{"formula": "triclinic SbI2Cl", "sg": "P1", "xc": "r²SCAN+rVV10", "volume of the conventional unit cell (8 atoms) [Å³]": 310.9}